First-principles data

r2SCAN+rVV10 run on antiperovskite Sr3SnO (Pm-3m, #221) finished: 50 K vibrational entropy = 28.0 J/(mol K), 100 K vibrational entropy = 76.5 J/(mol K), 200 K vibrational entropy = 146.5 J/(mol K), 298 K vibrational entropy = 192.5 J/(mol K), 600 K vibrational entropy = 277.5 J/(mol K), 1000 K vibrational entropy = 340.5 J/(mol K)
r2SCAN+rVV10 run on PdGeTeS2 (C2/m, #12) finished: 50 K vibrational entropy = 22.5 J/(mol K), 100 K vibrational entropy = 60.0 J/(mol K), 200 K vibrational entropy = 121.5 J/(mol K), 298 K vibrational entropy = 165.0 J/(mol K), 600 K vibrational entropy = 248.0 J/(mol K), 1000 K vibrational entropy = 310.5 J/(mol K)
r2SCAN+rVV10 run on KCuS (Pnma) finished: 50 K vibrational entropy = 19.2 J/(mol K), 100 K vibrational entropy = 46.8 J/(mol K), 200 K vibrational entropy = 87.0 J/(mol K), 298 K vibrational entropy = 114.0 J/(mol K), 600 K vibrational entropy = 164.1 J/(mol K), 1000 K vibrational entropy = 201.9 J/(mol K)
DFT-r2SCAN run on ScPO4 (P63mc) finished: 50 K vibrational entropy = 22.2 J/(mol K), 100 K vibrational entropy = 46.8 J/(mol K), 200 K vibrational entropy = 90.0 J/(mol K), 298 K vibrational entropy = 125.4 J/(mol K), 600 K vibrational entropy = 205.8 J/(mol K), 1000 K vibrational entropy = 275.4 J/(mol K)
DFT-r2SCAN run on BaPt(PO4)2 (C2/m, #12) finished: 100 K vibrational entropy = 64 J/(mol K), 200 K vibrational entropy = 146 J/(mol K), 298 K vibrational entropy = 216 J/(mol K), 600 K vibrational entropy = 378 J/(mol K), 1000 K vibrational entropy = 517 J/(mol K)
r2SCAN+U run on beryllium chromite (BeCr2O4) (Pnma, #62) finished: 50 K vibrational entropy = 1.4 J/(mol K), 100 K vibrational entropy = 9.1 J/(mol K), 200 K vibrational entropy = 42.0 J/(mol K), 298 K vibrational entropy = 79.8 J/(mol K), 600 K vibrational entropy = 175.0 J/(mol K), 1000 K vibrational entropy = 257.6 J/(mol K)
DFT-r2SCAN run on BiSiF7 (P21, #4) finished: 50 K vibrational entropy = 20.7 J/(mol K), 100 K vibrational entropy = 62.1 J/(mol K), 200 K vibrational entropy = 141.3 J/(mol K), 298 K vibrational entropy = 205.2 J/(mol K), 600 K vibrational entropy = 342.0 J/(mol K), 1000 K vibrational entropy = 451.8 J/(mol K)
DFT-r2SCAN run on Mg2ZnWN4 (I-42m, #121) finished: 50 K vibrational entropy = 7.2 J/(mol K), 100 K vibrational entropy = 32.0 J/(mol K), 200 K vibrational entropy = 88.0 J/(mol K), 298 K vibrational entropy = 138.4 J/(mol K), 600 K vibrational entropy = 253.6 J/(mol K), 1000 K vibrational entropy = 349.6 J/(mol K)
r2SCAN+rVV10 run on InTeI (P21/c, #14) finished: 50 K vibrational entropy = 38.7 J/(mol K), 100 K vibrational entropy = 75.6 J/(mol K), 200 K vibrational entropy = 122.1 J/(mol K), 298 K vibrational entropy = 150.9 J/(mol K), 600 K vibrational entropy = 202.8 J/(mol K), 1000 K vibrational entropy = 240.6 J/(mol K)
r2SCAN+rVV10 run on Cd4Te3Se (P-43m) finished: 50 K vibrational entropy = 81.6 J/(mol K), 100 K vibrational entropy = 173.6 J/(mol K), 200 K vibrational entropy = 296.0 J/(mol K), 298 K vibrational entropy = 372.8 J/(mol K), 600 K vibrational entropy = 510.4 J/(mol K), 1000 K vibrational entropy = 611.2 J/(mol K)
r2SCAN+U run on SrVMoO6 (P1, #1) finished: 50 K vibrational entropy = 16.2 J/(mol K), 100 K vibrational entropy = 52.2 J/(mol K), 200 K vibrational entropy = 123.3 J/(mol K), 298 K vibrational entropy = 184.5 J/(mol K), 600 K vibrational entropy = 317.7 J/(mol K), 1000 K vibrational entropy = 425.7 J/(mol K)
r2SCAN+rVV10 run on ytterbium dibromide (YbBr2) (Pbca, #61) finished: 50 K vibrational entropy = 27.3 J/(mol K), 100 K vibrational entropy = 64.5 J/(mol K), 200 K vibrational entropy = 111.6 J/(mol K), 298 K vibrational entropy = 140.4 J/(mol K), 600 K vibrational entropy = 192.3 J/(mol K), 1000 K vibrational entropy = 230.4 J/(mol K)
r2SCAN+U run on Ba2Sr2Fe4O11 (Cmmm, #65) finished: 50 K vibrational entropy = 23 J/(mol K), 100 K vibrational entropy = 103 J/(mol K), 200 K vibrational entropy = 283 J/(mol K), 298 K vibrational entropy = 431 J/(mol K), 600 K vibrational entropy = 733 J/(mol K), 1000 K vibrational entropy = 967 J/(mol K)
r2SCAN+rVV10 run on Ba3Sr3Bi2N2 (P63/mmc) finished: 50 K vibrational entropy = 89 J/(mol K), 100 K vibrational entropy = 199 J/(mol K), 200 K vibrational entropy = 343 J/(mol K), 298 K vibrational entropy = 435 J/(mol K), 600 K vibrational entropy = 605 J/(mol K), 1000 K vibrational entropy = 731 J/(mol K)
DFT-r2SCAN run on diiron carbide (Fe2C) (Pnnm, #58) finished: 50 K vibrational entropy = 2.4 J/(mol K), 100 K vibrational entropy = 13.5 J/(mol K), 200 K vibrational entropy = 39.0 J/(mol K), 298 K vibrational entropy = 60.3 J/(mol K), 600 K vibrational entropy = 105.6 J/(mol K), 1000 K vibrational entropy = 142.2 J/(mol K)
r2SCAN+rVV10 run on Mg4CdTe5 (P3m1, #156) finished: 50 K vibrational entropy = 79 J/(mol K), 100 K vibrational entropy = 172 J/(mol K), 200 K vibrational entropy = 310 J/(mol K), 298 K vibrational entropy = 402 J/(mol K), 600 K vibrational entropy = 571 J/(mol K), 1000 K vibrational entropy = 697 J/(mol K)
r2SCAN+U run on orthorhombic YFeO3 (Pnma) finished: 50 K vibrational entropy = 4.5 J/(mol K), 100 K vibrational entropy = 20.0 J/(mol K), 200 K vibrational entropy = 60.0 J/(mol K), 298 K vibrational entropy = 95.5 J/(mol K), 600 K vibrational entropy = 172.0 J/(mol K), 1000 K vibrational entropy = 233.5 J/(mol K)
r2SCAN+rVV10 run on BaZnMnSe3 (Cmcm, #63) finished: 50 K vibrational entropy = 37.2 J/(mol K), 100 K vibrational entropy = 100.8 J/(mol K), 200 K vibrational entropy = 189.6 J/(mol K), 298 K vibrational entropy = 246.6 J/(mol K), 600 K vibrational entropy = 349.2 J/(mol K), 1000 K vibrational entropy = 425.4 J/(mol K)
DFT-r2SCAN run on Ruddlesden–Popper SRO327 (Sr3Ru2O7) (Ccce, #68) finished: 50 K vibrational entropy = 20 J/(mol K), 100 K vibrational entropy = 77 J/(mol K), 200 K vibrational entropy = 192 J/(mol K), 298 K vibrational entropy = 283 J/(mol K), 600 K vibrational entropy = 472 J/(mol K), 1000 K vibrational entropy = 619 J/(mol K)
DFT-r2SCAN run on AgMgP2O7 (C2, #5) finished: 50 K vibrational entropy = 14 J/(mol K), 100 K vibrational entropy = 48 J/(mol K), 200 K vibrational entropy = 123 J/(mol K), 298 K vibrational entropy = 187 J/(mol K), 600 K vibrational entropy = 336 J/(mol K), 1000 K vibrational entropy = 463 J/(mol K)
DFT-r2SCAN run on NaTiVS4 (Cm, #8) finished: 50 K vibrational entropy = 15.4 J/(mol K), 100 K vibrational entropy = 56.0 J/(mol K), 200 K vibrational entropy = 136.5 J/(mol K), 298 K vibrational entropy = 196.7 J/(mol K), 600 K vibrational entropy = 312.2 J/(mol K), 1000 K vibrational entropy = 399.7 J/(mol K)
r2SCAN+U run on K2CrH2F8 (P21/c) finished: 50 K vibrational entropy = 39 J/(mol K), 100 K vibrational entropy = 112 J/(mol K), 200 K vibrational entropy = 233 J/(mol K), 298 K vibrational entropy = 324 J/(mol K), 600 K vibrational entropy = 510 J/(mol K), 1000 K vibrational entropy = 660 J/(mol K)
DFT-r2SCAN run on apatite-type Ba5V3O12F finished: 50 K vibrational entropy = 65 J/(mol K), 100 K vibrational entropy = 189 J/(mol K), 200 K vibrational entropy = 395 J/(mol K), 298 K vibrational entropy = 548 J/(mol K), 600 K vibrational entropy = 867 J/(mol K), 1000 K vibrational entropy = 1121 J/(mol K)
DFT-r2SCAN run on YCu2F6 (C2/m) finished: 50 K vibrational entropy = 27.0 J/(mol K), 100 K vibrational entropy = 81.0 J/(mol K), 200 K vibrational entropy = 180.9 J/(mol K), 298 K vibrational entropy = 256.5 J/(mol K), 600 K vibrational entropy = 403.2 J/(mol K), 1000 K vibrational entropy = 515.7 J/(mol K)